Simulation summary

## HfPd2P2 (P-3m1)
MS-B86bl results
electronic density of states near the Fermi level (within about 0.2 eV): 0.604 states/eV per atom